Computed values

DFT-r2SCAN predicts that Ti2Ni3Zn (space group P-3m1) has a volume of the unit cell (12 atoms) of 152.3 Å³ and a volume per atom of 12.69 Å³.
MACE-MPA-0 (machine-learned potential) predicts that Ga2Cu (space group Fm-3m) has a volume of the unit cell of 200.7 Å³ and a number of atoms in the cell of 12.
DFT-r2SCAN gives Nb2Mo (space group I4/mmm) a volume of the unit cell of 102.7 Å³, a number of atoms in the cell of 6 and a volume per atom of 17.12 Å³.
r²SCANh gives PbLa3Mo6O24 (space group P1) a volume of the unit cell (Z = 2) of 1012 Å³.
r²SCANh predicts that Lu3TaO7 (space group C222_1) has a volume of the unit cell of 559.2 Å³ and a number of formula units Z of 4.
r²SCAN+rVV10 predicts that Pb2Sb2O7 (space group Imma) has a volume of the unit cell (Z = 4) of 609.7 Å³.
rev-vdW-DF2 predicts that CaAuBi (space group P6_3/mmc) has a volume of the unit cell of 166.5 Å³ and a number of formula units Z of 2.
r²SCAN+SOC gives Ta2GeP (space group Pc) a volume of the unit cell of 133.3 Å³ and a number of formula units Z of 2.